First-principles data

HSE06 gives a neutral phosphorus vacancy (site 1 of 2) in In5P2Sb3 (Cm) (40 atoms per supercell) a calculated gap between filled and empty levels of 0.000 eV.
r2SCAN with HSE06 band edges predicts that an oxygen vacancy in Ti3W(PO4)6 (R3) (9b (0.02 0.82 0.05), allowed μ_i giving the lowest defect E_form) (remark: further charges may be stable) has a formation energy with Fermi level at valence band top (charge +2) of -3.33 eV, a formation energy with Fermi level at valence band top (charge +1) of -0.66 eV and a formation energy with Fermi level at valence band top (charge 0) of 2.40 eV.
PET-MAD-S 1.6+D3(BJ) (machine-learned potential) predicts that C6H5IN2 (P-1) has a bulk modulus of 12 GPa.
HSE06 predicts that CuC10O2N2H8S2 (P-1) has a sizes of the largest moments within atomic spheres (Cu) of 0.64 μB.
r2SCAN+rVV10 predicts that the random-alloy phase of HfxTi1−xS3 (x = 0.367) (P21/m) has a mixing energy of 6.4 meV/atom, an interaction parameter of 0.111 eV per shared site, a density of 4.12 g/cm³ and a volume above Vegard's law of 0.5 %.
r²SCAN gives Fe4NiIr7 (P-3m1) a nearest neighbours (Ni–Ir) of 2.60 Å and a nearest neighbours (Fe–Ir) of 2.61 Å.
r2SCAN+rVV10 gives a (101) slab of BiAuTe (C2/m) a surface energy of 0.29 J/m².
r2SCAN+rVV10 gives Ca3La2YTe6 (C2/m) an electrons per atom (filled shells, Te 5p) of 4.9 and a band centre from the Fermi level (filled shells, Te 5p) of -3.98 eV.
r²SCAN gives CrRu6Ir2 (C2/m) a field gradient Vzz (Cr) of -1.47 ×10²¹ V/m², a field gradient's asymmetry (Cr) of 0.55, a quadrupole coupling size (Cr) of 5.35 MHz and a highest NQR line (Cr) of 2.80 MHz.
r²SCAN gives ZrTiC2 (R-3m) a resistivity at 300 K of a square wire 8 nm wide in r2SCAN of 45.5 μΩ cm.
r2SCAN+rVV10 gives Pm-3m TbHg(100) on Cmcm Ta3N5(110) a shortest distance across of 2.23 Å and an interface dipole of -0.81 eV.
r2SCAN+rVV10 gives C20H30Cl2O2P2Pt (P-1) a bulk over shear modulus of 2.04, a longitudinal sound speed of 3.01 km/s, a transverse sound speed of 1.64 km/s, a mean sound speed of 1.83 km/s, a Debye temperature of 257 K and a minimum lattice thermal conductivity of 0.78 W/(m K).
r²SCAN gives Th2CoB10 (Pbam) a quadrupole coupling size (Co) of 41.3 MHz and a highest NQR line (Co) of 8.36 MHz.
HSE06 predicts that a (101) slab of yttrium orthoscandate (Ibca) (top layer ScO2, then O, from the bulk band edges) has a surface electron affinity of 0.30 eV.
r²SCAN gives MgTa4N3 (P-1) a net magnetic moment of 0.00 μB per atom.
r2SCAN+rVV10 predicts that amorphous As2S3 (remark: a learned potential made the glass; this method failed its lab check; its conductivities tend to be low) has a Allen-Feldman thermal conductivity (600 K) of 0.204 W/(m K).
HSE06 gives CaCoO3 (P-1) a sizes of the largest moments within atomic spheres (Co) of 0.97 μB.
r²SCAN gives Na3Ga(PO4)2 (P-1) a calculated least direct gap of 5.05 eV.
r²SCAN gives delafossite copper indium oxide a mean electron effective mass of 0.51 electron masses.
HSE06 predicts that KBiMgS3 (P21/m) has a calculated least direct gap of 2.97 eV, a calculated band gap with spin-orbit coupling of 2.14 eV and a calculated least direct gap with spin-orbit coupling of 2.31 eV.
r2SCAN+U+rVV10 gives Cs3LiCu2Br8 (C2/m) a net magnetic moment of 0.00 μB per atom.
r2SCAN+U, at the ground state's structure gives LaYI2Cl4 (C2) an estimated depth of Ce³⁺'s 5d level below the conduction band of 0.76 eV.
r2SCAN+U predicts that CuPtWO6 (Pc) has a mean Bader charge (Cu) of 1.33 e, a mean Bader charge (Pt) of 1.76 e, a mean Bader charge (W) of 3.18 e and a mean Bader charge (O) of -1.05 e.
r²SCAN gives Tb2SnS5 (Pbam) an elastic constant (C11) of 130 GPa, an elastic constant (C12) of 49.5 GPa, an elastic constant (C13) of 46.0 GPa, an elastic constant (C22) of 158 GPa, an elastic constant (C23) of 65.6 GPa and an elastic constant (C33) of 167 GPa.
HSE06 predicts that SrMnTeO6 (P312) has a calculated band gap of 4.25 eV.
SOGGA11 predicts that KAlGeO4 (I-4) has a hole mass (harmonic mean over directions) of 3.139 m_e.
AM05 gives Ba2IrCu (Amm2) a volume of 28.6 Å³ per atom.
r2SCAN+D3(BJ) gives PdHF6 (C2/m) (biaxial ε_∥ = +0.75%, (001) plane) a lattice constant a of 4.984 Å, a lattice constant b of 8.255 Å, a lattice constant c of 5.128 Å, a density of 3.942 g/cm³, a mean distance to the nearest neighbour of 1.596 Å and a shortest distance from Pd to its first shell of neighbours of 1.866 Å.
r2SCAN+rVV10 predicts that LaMgInTe3 (Cmcm) has a quadrupole coupling size (Mg) of 3.93 MHz, a highest NQR line (Mg) of 1.18 MHz, a field gradient Vzz (In) of -2.57 ×10²¹ V/m², a field gradient's asymmetry (In) of 0.14, a quadrupole coupling size (In) of 47.9 MHz and a highest NQR line (In) of 7.98 MHz.
r2SCAN+rVV10 gives amorphous Si52Al30B10Ba8 oxide (remark: a learned potential made the glass) a Cahill-Pohl minimum thermal conductivity at 300 K of 1.0 W/(m K), a Cahill-Pohl minimum thermal conductivity at high temperature of 1.2 W/(m K), a longitudinal speed of sound of 5.67 km/s and a transverse speed of sound of 3.19 km/s.
r²SCAN gives Ca3Mg (Pm-3m) a volume of 36.8 Å³ per atom.
r²SCAN gives HfZrRu2 (P4/mmm) a states at Fermi level with spin-orbit coupling of 0.20 per eV per atom and a cohesive energy with spin-orbit coupling of 6.75 eV/atom.